Simulation summary

CuInTe2 (R3m, rhombohedral); r2SCAN+rVV10; Bader volume averaged over Cu sites: 17.5 Å3; Bader volume averaged over In sites: 24.7 Å3; Bader volume averaged over Te sites: 38.4 Å3